rhombohedral FrPtF$_6$ (No. 166) / r2SCAN-L / volume: 18.3 Å³ per atom
amorphous Si81N12O7 at 2.475 g/cm³ / r2SCAN+rVV10 (remark: a learned potential made the glass; this method failed its lab check; its conductivities tend to be low) / Allen-Feldman thermal conductivity at 300 K: 0.762 W/(m K) / thermal diffusivity at 300 K: 0.426 mm²/s